DFT results

monoclinic CoNi2Ir8 in No. 12 | r2SCAN meta-GGA | energy above hull: 27 meV/atom | cohesive energy: 6.44 eV/atom | states at Fermi level: 0.94 per eV per atom | unenhanced Sommerfeld coefficient: 24.4 mJ/(mol K²) | density: 19.36 g/cm³ | formation energy with spin-orbit coupling: 0.010 eV/atom
monoclinic MnNiSi2 in No. 8 | r2SCAN meta-GGA | energy above hull: 107 meV/atom | cohesive energy: 4.61 eV/atom | states at Fermi level: 0.12 per eV per atom | unenhanced Sommerfeld coefficient: 1.16 mJ/(mol K²) | density: 6.37 g/cm³
tetragonal VIr2Zn in No. 123, 2 GPa | PBEsol+DMFT | electronic heat capacity coefficient γ: 9.436 mJ/(mol K²)
orthorhombic Mg2CoGa3 in No. 63 | r2SCAN meta-GGA | energy above hull: 27 meV/atom | cohesive energy: 2.95 eV/atom | states at Fermi level: 0.35 per eV per atom | unenhanced Sommerfeld coefficient: 4.92 mJ/(mol K²) | density: 5.60 g/cm³